First-principles data

Calculations on Cu4GeSe4 (R3m) with r2SCAN yield a volume of the conventional unit cell (hexagonal axes) of 541.1 Å³ and a number of atoms in the cell of 27.

Calculations on ZrVF6 (Fm-3m) with PBE yield a volume of the conventional unit cell of 549.8 Å³, a number of atoms in the cell of 32 and a volume per atom of 17.18 Å³.

Calculations on TaV2MoO6 (R3) with LDA yield a volume of the conventional unit cell (hexagonal axes, Z = 3) of 301.4 Å³ and a volume per atom of 10.05 Å³.

With r2SCAN+rVV10, we obtain for Tl2AuNbO4 (Amm2) a volume of the conventional unit cell (16 atoms) of 259.2 Å³.

With r2SCAN+rVV10, we obtain for MgHf2N3 (P-3m1) a volume of the conventional unit cell (Z = 1) of 67.44 Å³.

Calculations on rock-salt tin telluride with PBEsol yield a volume of the conventional unit cell (8 atoms) of 247.3 Å³.

With LDA, we obtain for YCu2 (Imma) a volume of the conventional unit cell of 197.9 Å³ and a number of formula units Z of 4.

With MACE-MPA-0 (machine-learned potential), we obtain for rutile-type calcium bromide a volume of the conventional unit cell (6 atoms) of 207.9 Å³ and a volume per atom of 34.66 Å³.

With OFR2, we obtain for Ca3NiAl3Si2 (P-62m) a volume of the conventional unit cell (9 atoms) of 173.0 Å³.

With PBEsol, we obtain for LaMnSi2 (Cmcm) a volume of the conventional unit cell (16 atoms) of 287.2 Å³.

With r2SCAN, we obtain for Sn4Zn2S3Se3 (C2/m) a volume of the conventional unit cell (24 atoms) of 564.6 Å³.

Calculations on ScCoGa5 (P4/mmm) with r2SCAN yield a volume of the conventional unit cell of 110.3 Å³ and a number of formula units Z of 1.